DFT results

Compound & Space group & Method & Energy above hull [meV/atom] & Cohesive energy [eV/atom] & States at Fermi level [per eV per atom] & Unenhanced Sommerfeld coefficient [mJ/(mol K²)] & Density [g/cm³] & Formation energy with spin-orbit coupling [eV/atom] \\
\hline
monoclinic Y$_2$Pt$_2$BiSb & Pm & DFT (r2SCAN) & 1 & 5.33 & 0.003 & 0.042 & 10.17 & -1.221 \\
tetragonal SrMnIrSi$_2$ & I$\bar{4}$m2 & DFT (r2SCAN) & 24 & 4.98 & 0.36 & 4.30 & 7.31 & -0.680 \\
monoclinic Rb2K3US6 & C2/m & r2SCAN+rVV10 & 87 & 3.78 & 0.64 & 18.1 & 3.28 & -1.387 \\
orthorhombic HfRhPdAu & Pmmm & DFT (r2SCAN) & 0.0 & 5.62 & 0.13 & 1.20 & 15.1 & -0.804 \\